First-principles data

La2 Mg1 O6 Ti1 in P2₁/c
functional: r2SCAN
stiffness coefficient c46: -0.1 GPa

Bi2 Cr1 O6 Sc1 in P2₁/c
functional: r²SCAN+U
stiffness coefficient c44: 91.6 GPa
stiffness coefficient c55: 81.7 GPa
stiffness coefficient c66: 84.0 GPa
stiffness coefficient c15: 2.5 GPa
stiffness coefficient c25: -0.6 GPa
stiffness coefficient c35: -2.0 GPa